tetragonal AgSrBaSbO6 (I-4) was studied in r²SCAN (remark: doubtful: the cell and its end members may not have kept one structure), where its enthalpy of mixing ΔH_mix from the I4/m end members Ba2AgSbO6 and Sr2AgSbO6 equals 5.252 meV/atom.